InGaP (62.5% In)/GaAsP (50% P) heterostructure on a (001) GaAs substrate
functional: HSE06+SOC
conduction band discontinuity ΔE$_{c}$ (positive if higher in the second layer): 0.247 eV
valence band discontinuity ΔE$_{v}$ (positive if higher in the first layer): -0.258 eV
calculated E$_{g}$(first layer): 1.745 eV
calculated E$_{g}$(second layer): 1.734 eV

Zr2Ni3P3 [Pnma]
functional: r²SCAN
ΔH$_{f}$: -1.14 eV atom⁻¹

Ti3AlN [Pm-3m], (100) surface, sites: 1
functional: RPA, on RPBE's structures
H adsorption energy (RPA): -0.63 eV

SnAu$_{2}$Rb$_{2}$ [C2/c, No. 15]
functional: r²SCAN
average Rb Bader charge: 0.74 e
average Au Bader charge: -0.80 e
average Sn Bader charge: 0.13 e

Cs2SnSe3 [C2/m]
functional: r²SCAN+rVV10
calculated minimum direct band gap: 2.23 eV
calculated E$_{gap}$ with SO coupling: 2.23 eV

BiP$_{3}$O$_{9}$ [P2$_{1}$/c, No. 14], hole carriers
functional: r²SCAN+SOC
(S²σ/τ)_max at T = 300 K: 6.2 ×10¹⁰ W/(m K² s)
(S²σ/τ)_max at T = 600 K: 9.3 ×10¹⁰ W/(m K² s)
(S²σ/τ)_max at T = 900 K: 9.6 ×10¹⁰ W/(m K² s)

WKCsO$_{2}$F$_{4}$ [Cm, No. 8], biaxial ε$_{∥}$ = +1.5%, (001) plane
functional: r²SCAN+D3(BJ)-ATM
orientationally averaged electronic relative permittivity ε$_{r}$,∞: 2.403
long-wavelength refractive index n$_{∞}$ averaged over polarisation directions: 1.550

LiAg2AsO4 [I-4]
functional: r²SCAN shifted to the HSE06 gap
calculated offset of the absorption onset above the band gap: 0.39 eV
direct optical absorption onset E$_{onset}$ at 10 μm⁻¹: 4.99 eV
linear absorption coefficient (direct transitions, 589 nm): 0.00 per μm
limiting efficiency of a 0.5-micrometre-thick solar cell based on the direct absorption spectrum: 6.9 %

InCrB$_{2}$O$_{6}$ [R$\bar{3}$, No. 148]
functional: r²SCAN+U and HSE06
ω$_{LO}$,max: 1398 cm^-1

Pd$_{2}$GdLaP$_{2}$O$_{2}$ [P4mm, No. 99]
functional: HSE06
calculated band-gap energy: 0.00 eV

Tc$_{4}$RbO$_{8}$ [I4/m, No. 87], double counting: following, bands: r2scan, kelvin: 600
functional: r²SCAN+DMFT at 600 K
magnetic-ion character at the poorer band edge in DMFT, set to 0 if gapless or if a wide band determines the gap: 0.00 %

ZrSeS$_{2}$ [P2$_{1}$/m, No. 11], 300 K
functional: r²SCAN+rVV10
median free path ℓ of the phonons that carry heat: 65 nm
median group speed of heat-conducting phonon modes: 2.6 km/s
median lifetime of heat-carrying phonons: 23 ps

Cu$_{3}$Al(001) on SrCaSn(001)
functional: r²SCAN+rVV10 with HSE06 band edges
remark: this method failed a lab check: a barrier's change between two metals on one substrate
Schottky barrier to the conduction band: 0.63 eV
Schottky barrier to the valence band: -0.01 eV

Pd$_{6}$Ge$_{2}$Te [P$\bar{6}$2c, No. 190]
functional: r²SCAN+rVV10
ΔH$_{f}$: -0.43 eV atom⁻¹

TmCsS$_{2}$ [R$\bar{3}$m, No. 166], 300 K
functional: r²SCAN+rVV10
lattice thermal conductivity: 4.3 W/(m·K)
monoisotopic lattice thermal conductivity: 4.3 W/(m·K)
κ$_{ph}$ with boundary scattering for 100 nm grains: 3.0 W/(m·K)
phononic thermal diffusivity: 3.0 mm²/s
ρc_v: 1.41 MJ/(m³ K)
heat-capacity-weighted anharmonic phonon linewidth as a percentage of frequency: 1.7

WTi$_{2}$O$_{6}$ [C2/m, No. 12]
functional: r²SCAN+U
specific isochoric heat capacity c$_{v}$ at T = 298 K: 0.448 J g⁻¹ K⁻¹

ZrPd5Au6 [Immm]
functional: r²SCAN
ε$_{1}$ at 633 nm: -5.3
dielectric loss factor ε″ at 633 nm wavelength: 22

Al$_{4}$IrCo$_{2}$ [R$\bar{3}$m, No. 166]
functional: r²SCAN
bulk resistivity times mean free path along the axis where the product is largest: 28.2 ×10⁻¹⁶ Ω m²

Cu$_{3}$Ti [P6$_{3}$/mmc, No. 194], zinc at the copper position, 1-in-18 replacement
functional: PBEsol
substitutional energy: -0.30 eV

C$_{15}$H$_{19}$CuN$_{3}$O$_{2}$ [P$\bar{1}$, No. 2]
functional: r²SCAN+rVV10
average N Bader charge: -1.01 e
average H Bader charge: 0.04 e
average Cu Bader charge: 1.09 e
average C Bader charge: 0.20 e
average O Bader charge: -0.90 e

CrON [C2/m]
functional: r²SCAN
volume scaling exponent of the magnetic moment: 1.02
bulk modulus: 246 GPa

Au$_{2}$GeSb [R$\bar{3}$m, No. 166]
functional: r²SCAN
intensity reflection coefficient at 450 nm: 81 %
intensity reflection coefficient at 550 nm: 79 %
intensity reflection coefficient at 633 nm: 80 %
intensity reflection coefficient at 650 nm: 80 %

chalcopyrite-type ZnSiP$_{2}$, [100] axis strained uniaxially by +1.6%
functional: r²SCAN
Tr(κ$_{L}$)/3 at 300 K: 24.71 W/(m·K)
lattice thermal conductivity perpendicular to the c axis at 300 K: 24.03 W/(m·K)
lattice thermal conductivity κ$_{L}$ along c at 300 K: 26.07 W/(m·K)
lattice thermal conductivity (κ$_{xx}$ + κ$_{yy}$ + κ$_{zz}$)/3 at 300 K with one isotope per element: 25.61 W/(m·K)

CsMnC3N3 [Fm-3m], -1.5% uniaxial strain along [111]
functional: OFR2
DOS within ~0.4 eV of E$_{F}$: 0.225 states/eV per atom
spin polarisation in the vicinity of the Fermi level: -97.73 %
largest on-site spin moment: 1.470 Bohr magnetons